Simulation summary

Q: What does r2SCAN+rVV10 give for BaSr3Sb2O (I4mm)?
A: The vibrational free energy (50 K) is 23 meV/atom, the vibrational free energy (100 K) is 17 meV/atom, the vibrational free energy (200 K) is -9 meV/atom, the vibrational free energy (298 K) is -46 meV/atom, the vibrational free energy (600 K) is -204 meV/atom and the vibrational free energy (1000 K) is -473 meV/atom.

Q: What does r2SCAN+D3(BJ) give for rhombohedral ZnSb2S (R3m) (remark: without LO-TO splitting)?
A: The top optical phonon is 297 cm-1.

Q: What does r2SCAN+rVV10 with HSE06 band edges give for P6_3/m Si3N4(10-10) with a Fdd2 Ag2O3(110) overlayer?
A: The valence offset (film less substrate) is 0.222 eV and the conduction offset (film less substrate) is -3.87 eV.

Q: What does r2SCAN give for CaCuSiO4·H2O (P21/c)?
A: The elastic constant (C11) is 146 GPa, the elastic constant (C12) is 59.4 GPa, the elastic constant (C13) is 56.7 GPa, the elastic constant (C22) is 151 GPa, the elastic constant (C23) is 69.8 GPa and the elastic constant (C33) is 193 GPa.

Q: What does r2SCAN give for monoclinic Tl8HfMo6O24 (C2/m)?
A: The energy above hull is 0.0 meV/atom, the cohesive energy is 5.14 eV/atom, the density is 6.53 g/cm³ and the formation energy with spin-orbit coupling is -1.894 eV/atom.

Task: estimate the r2SCAN result for tetragonal TaVO5 (P4/n) (T = 300 K).
Answer: lattice thermal conductivity 5.7 W/(m K), isotopically pure lattice thermal conductivity 5.7 W/(m K), lattice thermal conductivity in 100 nm grains 4.1 W/(m K), lattice thermal diffusivity 2.4 mm²/s, isochoric heat capacity 2.34 MJ/(m³ K) and heat capacity weighted anharmonic linewidth percent of frequency 2.5

Task: estimate the r2SCAN result for RbAl(SeO4)2 (P-3).
Answer: energy of formation -1.50 eV/atom

Q: What does r2SCAN+rVV10 give for tetragonal Ba2OTe (P4/nmm) (T = 600 K)?
A: The median free path (heat carriers) is 7.2 nm, the median speed (heat carriers) is 1.8 km/s and the median lifetime (heat carriers) is 4.2 ps.

Task: estimate the r2SCAN+U result for triclinic VW3(PO4)6 (P1).
Answer: elastic constant (C44) 53.8 GPa, elastic constant (C55) 57.1 GPa, elastic constant (C66) 51.0 GPa, elastic constant (C14) 15.2 GPa, elastic constant (C15) 3.4 GPa and elastic constant (C16) 4.1 GPa

Q: What does r2SCAN with HSE06 band edges give for the point defect F_O in 6H-Ba4Ta2O9 (P6_3/m) (6h site at (0.47, 0.05, 0.25))?
A: The transition level above valence band (+1/0) is 4.43 eV and the transition level below conduction band (+1/0) is 1.16 eV.

Task: estimate the r2SCAN result for monoclinic Y2RuSn2 (C2/m).
Answer: energy of formation -0.70 eV/atom

Q: What does r2SCAN give for tetragonal SmOs2Si2 (I4/mmm)?
A: The states at Fermi level with spin-orbit coupling is 0.50 per eV per atom.